formula, symmetry, method, result
Ni2AgO4, P2/m, r2SCAN, unit cell volume 83.37 Å³; number of formula units Z 1
Sn3Pt2RhGd3, P-62m, PBE, unit cell volume 199.2 Å³; number of atoms in the cell 9
lanthanum polyphosphate, Cc, r2SCAN, unit cell volume 840.8 Å³; number of atoms in the cell 52; volume per atom 16.17 Å³
TiMo3CN, Imm2, MACE-MPA-0 (machine-learned potential), unit cell volume (Z = 2) 147.8 Å³
fcc calcium metal, -, r2SCAN, unit cell volume 173.2 Å³; number of atoms in the cell 4
SbNbTe4, Cmmm, PBEsol, unit cell volume 389.7 Å³; number of atoms in the cell 12
UNa4O5, I4/m, r²SCAN+rVV10, unit cell volume 254.6 Å³; number of formula units Z 2
SnCu2Ca, P4/mmm, LDA, unit cell volume (Z = 1) 71.19 Å³
ZnCd3S2Se2, P3m1, Stillinger-Weber (force field), unit cell volume 198.9 Å³; number of formula units Z 1
Ti15MnSi16, Cm, r2SCAN, unit cell volume 940.2 Å³; number of formula units Z 2
Au2AlGaSSe3, P3m1, PBE+D3(BJ), unit cell volume 182.8 Å³; number of atoms in the cell 8
Ga3AgLa2, Cm, SevenNet-l3i5 (machine-learned potential), unit cell volume (12 atoms) 290.5 Å³; volume per atom 24.21 Å³